Simulation summary

Task: estimate the PET-OMAD-S+D3(BJ) (machine-learned potential) result for In5GaSe6 in Cm.
Answer: unit cell volume (Z = 2) 637.7 Å³ and volume per atom 26.57 Å³

Q: What does DFT (r2SCAN) give for rhombohedral LaZn<sub>3</sub>AlTi<sub>3</sub>O<sub>12</sub> in R-3, No. 148?
A: The unit cell volume (hexagonal axes) is 631.2 Å³ and the number of formula units Z is 3.

Q: What does DFT (PBEsol) give for Ca2Ge in Fm-3m?
A: The unit cell volume (12 atoms) is 359.9 Å³ and the volume per atom is 29.99 Å³.

Task: estimate the DFT (PBEsol) result for IrRh2Al4 in Cmmm.
Answer: unit cell volume (Z = 2) 204.9 Å³

Q: What does RPBE give for PbMgSSe in R3m?
A: The unit cell volume (hexagonal axes, 12 atoms) is 360.1 Å³.

Task: estimate the PET-OMat-S (machine-learned potential) result for rhombohedral In<sub>4</sub>BNSb<sub>4</sub> in R3m, No. 160.
Answer: unit cell volume (hexagonal axes) 844.6 Å³, number of atoms in the cell 30 and volume per atom 28.15 Å³

Q: What does DFT (PBEsol) give for triclinic Al<sub>3</sub>SiCP<sub>2</sub>N in P1, No. 1?
A: The unit cell volume is 236.0 Å³ and the number of formula units Z is 2.

Q: What does PET-MAD-S 1.6 (machine-learned potential) give for tetragonal Ga<sub>3</sub>P<sub>2</sub>Sb in I-4m2, No. 119?
A: The unit cell volume (Z = 2) is 274.4 Å³.